Cs<sub>3</sub>GaS<sub>3</sub> [C2/m]
functional: r2SCAN meta-GGA
clamped-ion permittivity ε<sub>∞</sub> computed with the r2SCAN functional: 3.51

CBTSe [Ama2]
functional: r2SCAN meta-GGA
clamped-ion permittivity ε<sub>∞</sub> computed with the r2SCAN functional: 8.66

InGeSiSb [Cc]
functional: r2SCAN meta-GGA
clamped-ion permittivity ε<sub>∞</sub> computed with the r2SCAN functional: 16.65

ordered CdTe<sub>0.25</sub>Se<sub>0.75</sub> [P-43m]
functional: r2SCAN meta-GGA
clamped-ion permittivity ε<sub>∞</sub> computed with the r2SCAN functional: 6.86

BaWSiN4 [P63]
functional: r2SCAN meta-GGA
clamped-ion permittivity ε<sub>∞</sub> computed with the r2SCAN functional: 5.09

CdSbO<sub>3</sub> [R3]
functional: r2SCAN meta-GGA
clamped-ion permittivity ε<sub>∞</sub> computed with the r2SCAN functional: 5.33

AgMgGaSe<sub>3</sub> [Cc]
functional: r2SCAN meta-GGA
clamped-ion permittivity ε<sub>∞</sub> computed with the r2SCAN functional: 6.20

defect chalcopyrite CdAl<sub>2</sub>Te<sub>4</sub> [I-4]
functional: r2SCAN meta-GGA
clamped-ion permittivity ε<sub>∞</sub> computed with the r2SCAN functional: 7.16

Si<sub>17</sub>C<sub>18</sub> [Cm]
functional: r2SCAN meta-GGA
clamped-ion permittivity ε<sub>∞</sub> computed with the r2SCAN functional: 6.65

K<sub>3</sub>TlNbO<sub>3</sub>F<sub>3</sub> [Aem2]
functional: r2SCAN meta-GGA
clamped-ion permittivity ε<sub>∞</sub> computed with the r2SCAN functional: 3.28

TmAcSc2O6 [Pmc21]
functional: r2SCAN meta-GGA
clamped-ion permittivity ε<sub>∞</sub> computed with the r2SCAN functional: 4.43

Li2MoO4 [R-3]
functional: r2SCAN meta-GGA
clamped-ion permittivity ε<sub>∞</sub> computed with the r2SCAN functional: 2.73

Al2Te4O11 [P21/c]
functional: r2SCAN meta-GGA
clamped-ion permittivity ε<sub>∞</sub> computed with the r2SCAN functional: 3.88